DFT results

PET-OMAD-S (machine-learned potential) predicts that trigonal SnSi4C5 (P3m1) has a cell volume (10 atoms) of 114.0 Å³ and a volume per atom of 11.40 Å³.

PBEsol predicts that hcp Y (P6_3/mmc) has a cell volume of 62.64 Å³ and a number of atoms in the cell of 2.

r2SCAN predicts that tetragonal SrNi2Si2 (I4/mmm) has a cell volume of 167.6 Å³ and a number of atoms in the cell of 10.

rev-vdW-DF2 gives monoclinic ZrSn2S4Se2 (C2/m) a cell volume of 432.1 Å³, a number of formula units Z of 2 and a volume per atom of 24.01 Å³.

r2SCAN predicts that α-NaS has a cell volume of 267.5 Å³ and a number of atoms in the cell of 12.

PBEsol gives cubic InV4Cu3O12 (Im-3) a cell volume (40 atoms) of 379.5 Å³.

HSE06 predicts that tetragonal LiMn14S14I (I-4) has a cell volume (Z = 2) of 1361 Å³.

r²SCAN+U predicts that orthorhombic FrCoPO4 (Pna2_1) has a cell volume (Z = 4) of 490.8 Å³.